Simulation summary

Formula, Space group, Case, Functional, Surface ionization energy [eV]
Na2O2, P-62m, "(11-20) surface, ending in Na over 2 Na and 6 O, from the bulk band edges", r²SCAN, 2.11
Ca2CrSbO6 (001) surface, P2_1/c, "Ca2O2-terminated, with 2 O beneath, from the bulk band edges", r2SCAN+U, 3.75
AgMg2AlSe4 (110) surface, I-42m, "AgAlSe2-terminated, with Se beneath, from the bulk band edges", r2SCAN+rVV10, 6.27
Ba2ZnTeO6 (100) surface, Fm-3m, "terminated by a half layer of Ba, with O beneath, from the bulk band edges", HSE06, 5.03